When Ba1 Cu1 Fe1 Ga5 (space group C2/m, no. 12) is calculated with r2SCAN (remark: another spin order may be lower), the net magnetic moment per f.u. is 1.85 μB.

We ran HSE06 on FeMnCo2Ni8 (space group P-31m) (remark: another spin order may be lower) and found that its net magnetic moment per f.u. is 17.65 μB.

When Co2 Mg7 O9 (space group Fm$\bar{3}$m, no. 225) is calculated with HSE06 (remark: the magnetic order is undecided), the net magnetic moment per f.u. is 0.00 μB.

We ran B3LYP on As12 Be1 Cd7 P4 Pb1 Si7 (space group P1, no. 1) and found that its net magnetic moment per f.u. is 0.00 μB.